Simulation summary

compound & space group & case & theory & result \\
\hline
orthorhombic BaRhF₅ & #19 & - & DFT-r2SCAN & energy separation between the two highest valence bands 0.00 eV \\
SrCuAsF & P4/nmm & +3.38% shear strain between [100] and [001] & DFT-HSE06 & lowest q = 0 optical phonon frequency ν_opt (minus sign if imaginary) 63.50 1/cm \\
monoclinic Sr₂LuMn₂FeO₉ & #14 & - & r2SCAN+U & elastic shear modulus 96 GPa; Young's modulus 245 GPa \\
Hf4ZrRu5 & P4/mmm & - & DFT-r2SCAN & mean interband ε″ (800–2500 nm) 27 \\
tetragonal CaEuSb & #139 & - & r2SCAN+rVV10 & absolute value of the spin moment μS at the Eu site (SOC included) 6.93 Bohr magnetons \\
Sr4Ti4Ge5O22 & P21/c & (001) surface & DFT-r2SCAN & surface energy 1.16 J m⁻² \\
monoclinic Zn₃In₂Te₆ & #5 & - & r2SCAN+rVV10 & volumetric mass density 5.70 g/cm3; energy above the convex hull of competing phases 10 meV per atom; crystal binding energy relative to isolated atoms 2.79 eV atom⁻¹ \\
Mn2CoRh & Imm2 & - & DFT-r2SCAN & magnetic moment per atom 0.00 μ_B/atom \\
orthorhombic Cs₂CdCl₃F & #71 & - & r2SCAN+rVV10 & n(Cs 5p) per atom summed over filled states 6.0; occupied Cs 5p band centre relative to the VBM -5.80 eV; n(Cd 4d) per atom summed over filled states 10; occupied Cd 4d band centre relative to the VBM -5.96 eV; n(Cl 3p) per atom summed over filled states 5.7; occupied Cl 3p band centre relative to the VBM -0.87 eV \\
hexagonal La₁₅Ge₉O & #186 & - & DFT-r2SCAN & n(La 5d) per atom summed over filled states 2.0; occupied La 5d band centre relative to EF -1.77 eV; n(La 4f) per atom summed over filled states 0.1; occupied La 4f band centre relative to EF -1.31 eV; n(Ge 4s) per atom summed over filled states 1.4; occupied Ge 4s band centre relative to EF -7.84 eV \\
(101)-oriented tetragonal La₃MoN₅ surface & #140 & terminated by half a plane of N, with La beneath, from the bulk band edges & DFT-r2SCAN & surface electron affinity χ 2.86 eV \\
cubic Sm₃Cu₃Sb₄ & #220 & temperature: 600 K & DFT-r2SCAN & wavenumber below which modes carry 50% of the heat in a polycrystal with 100 nm grains 49 1/cm; wavenumber below which modes carry 90% of the heat in a polycrystal with 100 nm grains 123 1/cm \\